- K2Sb4O11 (C2/m): r²SCAN effective mass of electrons 0.41 m₀